DFT results

MACE-MPA-0 (machine-learned potential) predicts that MgYAlGe2 in P3m1, no. 156 has a unit cell volume (5 atoms) of 110.7 Å³ and a volume per atom of 22.14 Å³.
SevenNet-l3i5+D3(BJ) (machine-learned potential) predicts that Bi2S2BrCl in Pmm2, no. 25 (remark: doubtful: it relaxed to a cell whose proportions differ from the given one's by over 8%) has a unit-cell volume of 170.3 Å³ and a number of formula units Z of 1.
MACE-MPA-0 (machine-learned potential) predicts that RuPd5 in P-62m, no. 189 has a unit-cell volume of 90.89 Å³, a number of atoms in the cell of 6 and a volume per atom of 15.15 Å³.
DFT-PBEsol gives In8Pb3 in C2/m a unit-cell volume (Z = 2) of 584.0 Å³.
DFT (r2SCAN) predicts that MoN in P63/mmc, no. 194 has a conventional cell volume (8 atoms) of 80.72 Å³.
r²SCAN+D3(BJ) predicts that C12H14N2O2S4 in P21/c, no. 14 has a conventional cell volume (68 atoms) of 732.8 Å³.
vdW-DF-cx gives BaCa3Te4 in Pm-3m, no. 221 a conventional cell volume of 277.0 Å³, a number of formula units Z of 1 and a volume per atom of 34.62 Å³.
r²SCAN+rVV10 gives Ag2FeGaS4 in I-4, no. 82 a volume of the conventional unit cell (Z = 2) of 336.6 Å³.
PET-OMat-S (machine-learned potential) predicts that Pd10CoNi in I4/mmm, no. 139 has a unit cell volume (Z = 2) of 351.1 Å³.
SevenNet-l3i5 (machine-learned potential) gives La4AuAg2Ga in R-3m, no. 166 a unit cell volume (hexagonal axes) of 665.6 Å³ and a number of atoms in the cell of 24.
DFT (LDA) predicts that RbMnAs in P4/nmm, no. 129 (remark: doubtful: this method may have relaxed the cell to another structure than the given one) has a unit cell volume (6 atoms) of 167.7 Å³.
DFT (r2SCAN) predicts that NbAlB2 in P-6m2, no. 187 has a unit-cell volume (Z = 2) of 87.84 Å³ and a volume per atom of 10.98 Å³.
MACE-MPA-0 (machine-learned potential) gives B27 TiSi a unit cell volume of 117.8 Å³ and a number of formula units Z of 4.
DFT-PBE predicts that VRuSi in Ima2, no. 46 has a volume of the unit cell (Z = 12) of 488.5 Å³.
DFT-PBE predicts that ZnAl2S4 in Fd-3m, no. 227 has a unit cell volume (Z = 8) of 1026 Å³.
hybrid DFT (HSE06) gives In5Cl3I2 in C2/m, no. 12 a volume of the unit cell of 757.4 Å³, a number of formula units Z of 2 and a volume per atom of 37.87 Å³.
DFT (r2SCAN) gives La3Ir2Pd2Sn4 in Immm, no. 71 a cell volume V of 532.2 Å³ and a number of atoms in the cell of 22.
DFT-PBEsol gives NaS in F-43m, no. 216 a unit cell volume of 244.0 Å³ and a number of atoms in the cell of 8.
r²SCAN+rVV10 gives In4S3SeTe2 in R3m, no. 160 a conventional cell volume (hexagonal axes) of 769.3 Å³ and a number of formula units Z of 3.
DFT (r2SCAN) predicts that CsInMo2O8 in P-3m1, no. 164 has a cell volume of 242.9 Å³ and a number of atoms in the cell of 12.
MACE-MPA-0 (machine-learned potential) predicts that PbSrHfNbO6 in F-43m, no. 216 has a unit cell volume of 565.0 Å³, a number of atoms in the cell of 40 and a volume per atom of 14.12 Å³.
DFT (r2SCAN) gives Mn4N3 in C2/m, no. 12 a unit cell volume of 143.8 Å³ and a number of atoms in the cell of 14.
DFT (r2SCAN) predicts that Rb2MgMnF6 in P4/mmm, no. 123 (remark: not the ground state) has a cell volume V of 142.1 Å³ and a number of formula units Z of 1.
r²SCAN+rVV10 gives Cs2Hg2CdGeTe6 in C2/c, no. 15 a unit-cell volume of 3744 Å³, a number of formula units Z of 8 and a volume per atom of 39.00 Å³.